[r²SCAN] chalcopyrite zinc germanium diarsenide: volume of the conventional unit cell (16 atoms) = 360.8 Å³, volume per atom = 22.55 Å³
[r²SCAN] YNb2Ru2 (I4/mmm, tetragonal): volume of the conventional unit cell = 200.3 Å³, number of formula units Z = 2
[r2SCAN+rVV10] AgOF2 (C2, monoclinic): volume of the conventional unit cell (16 atoms) = 262.7 Å³
[GGA-PBE] L12 Pt3Pb: volume of the conventional unit cell (4 atoms) = 70.44 Å³
[r²SCAN] W5Si3-type pentavanadium trisilicide: volume of the conventional unit cell = 410.6 Å³, number of formula units Z = 4, volume per atom = 12.83 Å³
[r2SCAN+rVV10] SrCuSbS3 (Pmn21): volume of the conventional unit cell (24 atoms) = 550.6 Å³
[SevenNet-0 (machine-learned potential)] Pb5Se4Te (C2/m, monoclinic): volume of the conventional unit cell = 623.4 Å³, number of formula units Z = 2
[GGA-PBE] Pb2HfTiO6 (P4/mmm, tetragonal): volume of the conventional unit cell (10 atoms) = 134.0 Å³